Simulation summary

When tetragonal Ni$_{3}$CdAl$_{2}$ [P4/mmm] is calculated with DFT-PBEsol, the volume of the conventional unit cell is 75.87 Å³, the number of atoms in the cell is 6 and the volume per atom is 12.64 Å³.

We ran r2SCAN+rVV10 on monoclinic TcClF$_{3}$ [Pc] and found that its conventional cell volume (Z = 2) is 167.1 Å³ and its volume per atom is 16.71 Å³.

We ran r2SCAN+U on monoclinic Sr$_{2}$VF$_{7}$ [P2$_{1}$/c] and found that its conventional cell volume (Z = 4) is 529.2 Å³ and its volume per atom is 13.23 Å³.

We ran DFT-PBEsol on tetragonal In$_{4}$GaN$_{5}$ [I$\bar{4}$] and found that its unit-cell volume is 291.8 Å³, its number of atoms in the cell is 20 and its volume per atom is 14.59 Å³.

We ran DFT-r2SCAN on Nb2VRu5B2 [P4/mbm] and found that its cell volume is 254.6 Å³ and its number of atoms in the cell is 20.

When monoclinic CdZn$_{2}$STe$_{2}$ [Cm] is calculated with DFT-PBEsol, the cell volume (Z = 2) is 318.2 Å³.

We ran MACE-MPA-0 (machine-learned potential) on tetragonal ScNi$_{4}$N$_{5}$ [P4/mmm] and found that its conventional cell volume (10 atoms) is 138.7 Å³.

When trigonal GeSSe [P3m1] is calculated with PBE+D3(BJ), the cell volume (3 atoms) is 62.32 Å³.

We ran DFT (LDA) on cubic Be$_{2}$Ge [Fm$\bar{3}$m] and found that its unit cell volume (12 atoms) is 148.8 Å³ and its volume per atom is 12.40 Å³.

When rhombohedral HfMoCN [R3m] is calculated with PET-MAD-S 1.6 (machine-learned potential), the volume of the conventional unit cell (hexagonal axes) is 132.9 Å³ and the number of atoms in the cell is 12.

We ran DFT-PBEsol on rhombohedral In$_{2}$PAs [R3m] and found that its unit cell volume (hexagonal axes) is 320.1 Å³ and its number of formula units Z is 3.

We ran DFT-r2SCAN on monoclinic LaYSc$_{3}$ [C2/m] and found that its unit cell volume (Z = 4) is 578.2 Å³.

When BaIr2As2 [I4/mmm] is calculated with DFT-HSE06, the conventional cell volume (10 atoms) is 212.1 Å³.

We ran DFT-PBE on monoclinic CoFe$_{3}$B$_{4}$ [Pm] and found that its volume of the conventional unit cell (Z = 1) is 63.31 Å³.

We ran DFT-PBEsol on monoclinic Sc$_{2}$BAl$_{3}$N$_{6}$ [Cm] and found that its unit-cell volume (24 atoms) is 269.7 Å³.

We ran DFT-r2SCAN on CaIrGe3 [I4mm] and found that its unit-cell volume is 194.8 Å³ and its number of formula units Z is 2.

We ran DFT-r2SCAN on SrMg5Ga2 [Immm] and found that its unit-cell volume (16 atoms) is 381.9 Å³ and its volume per atom is 23.87 Å³.

When orthorhombic nickel monosilicide [Pnma] is calculated with DFT-PBE, the unit-cell volume is 97.72 Å³ and the number of formula units Z is 4.

When orthorhombic In$_{4}$Sb$_{3}$P [Pmm2] is calculated with r2SCAN+rVV10, the unit cell volume is 257.1 Å³ and the number of formula units Z is 1.

We ran DFT-PBEsol on tetragonal Nd$_{2}$NiO$_{4}$ [I4/mmm] and found that its volume of the conventional unit cell (14 atoms) is 173.9 Å³.

We ran vdW-DF2 on tetragonal BaMg$_{2}$As$_{2}$ [I4/mmm] and found that its unit-cell volume (10 atoms) is 276.9 Å³ and its volume per atom is 27.69 Å³.

We ran DFT-r2SCAN on trigonal Zn$_{6}$S$_{4}$SeTe [P3m1] and found that its cell volume V is 257.9 Å³ and its number of formula units Z is 1.

We ran DFT-r2SCAN on cubic Ba$_{2}$NiTaO$_{6}$ [Fm$\bar{3}$m] and found that its unit-cell volume (40 atoms) is 517.2 Å³.

We ran MACE-MPA-0+D3(BJ) (machine-learned potential) on zircon-type hafnium silicate and found that its cell volume V is 260.4 Å³ and its number of formula units Z is 4.

When Nb$_{2}$CAs MAX phase is calculated with DFT-r2SCAN, the unit cell volume is 115.0 Å³ and the number of formula units Z is 2.

When InGa5P3Sb3 [Pm] is calculated with DFT-PBEsol, the unit cell volume (12 atoms) is 299.1 Å³.

When tetragonal K$_{2}$CaCdP$_{2}$ [P$\bar{4}$m2] is calculated with DFT-PBEsol, the unit cell volume is 161.9 Å³ and the number of atoms in the cell is 6.

When orthorhombic BaSr$_{3}$S$_{4}$ [Cmmm] is calculated with r2SCAN+rVV10, the cell volume (16 atoms) is 457.3 Å³.

When AgCu2Sn [Ama2] is calculated with DFT-PBEsol, the unit cell volume is 246.7 Å³ and the number of formula units Z is 4.

We ran GFN1-xTB (tight binding) on tetragonal CGeSi$_{14}$ [P$\bar{4}$2m] and found that its unit cell volume (Z = 1) is 327.6 Å³ and its volume per atom is 20.48 Å³.

When orthorhombic CsTaMoSe$_{2}$S$_{2}$ [Pmm2] is calculated with r2SCAN+rVV10, the volume of the unit cell (14 atoms) is 349.6 Å³.

We ran DFT-PBEsol on tetragonal strontium chromate [I4$_{1}$/amd] and found that its unit cell volume (24 atoms) is 367.0 Å³.